{"formula": "NaAlSnTe3Se", "sg": "P1", "xc": "AM05", "conventional cell volume [Å³]": 248.6, "number of atoms in the cell": 7}
{"formula": "Sn2GeSiP4", "sg": "I-4, tetragonal", "xc": "SevenNet-l3i5 (machine-learned potential)", "remark": "doubtful: it relaxed to a cell whose proportions differ from the given one's by over 8%", "unit cell volume [Å³]": 386.8, "number of formula units Z": 2}
{"formula": "CaIn7Sn", "sg": "P3m1, trigonal", "xc": "r²SCAN", "volume of the unit cell [Å³]": 241.5, "number of formula units Z": 1}
{"formula": "Ti4Mo3", "sg": "C2/m", "xc": "EAM (force field)", "unit cell volume (14 atoms) [Å³]": 234.6}
{"formula": "KV3O6(SeO3)(TeO3)", "sg": "P63, hexagonal", "xc": "r²SCAN", "unit cell volume (Z = 2) [Å³]": 510.5, "volume per atom [Å³]": 14.18}
{"formula": "CuZn9O10", "sg": "P1", "xc": "r2SCAN+U+rVV10", "unit cell volume [Å³]": 233.0, "number of formula units Z": 1, "volume per atom [Å³]": 11.65}
{"formula": "In2PAs", "sg": "P21/m, monoclinic", "xc": "GFN1-xTB (tight binding)", "conventional cell volume (8 atoms) [Å³]": 223.8}
{"formula": "Mg2Zn3Al", "sg": "P63/mmc", "xc": "r²SCAN", "unit cell volume [Å³]": 199.2, "number of atoms in the cell": 12}